Computed values

Calculations on cubic Gd3ScO (space group Pm-3m, No. 221) with AM05+U (remark: not the ground state) yield a total spin moment of 22.19 μB per formula unit. Calculations on rhombohedral Zn2TiWO6 (space group R3, No. 146) with r2SCAN+U yield a total spin moment of 0.00 μB per formula unit. Calculations on rhombohedral MnPoBr6 (space group R-3, No. 148) with r2SCAN+U+rVV10 (remark: the magnetic order is undecided) yield a total spin moment of 0.00 μB per formula unit. With r²SCAN, we obtain for tetragonal TiGeSe (space group P4/nmm, No. 129) a total spin moment of 0.00 μB per formula unit. Calculations on tetragonal CaSiP2 (space group I-42d, No. 122) with r²SCAN yield a total spin moment of 0.00 μB per formula unit. With LDA, we obtain for rhombohedral Fe2Ni2Al (space group R-3m, No. 166) (remark: another spin order may be lower) a total spin moment of 5.40 μB per formula unit. With r²SCAN, we obtain for orthorhombic ScCoSn (space group Pnma, No. 62) a total spin moment of 0.00 μB per formula unit. With r²SCAN, we obtain for orthorhombic Pt31RhS32 (space group Immm, No. 71) a total spin moment of 0.00 μB per formula unit.